Simulation summary

Crystal, Symmetry, Theory, Unit cell volume [Å³], Number of atoms in the cell
LiBO2, I-42d, PBE0, 113.6, 16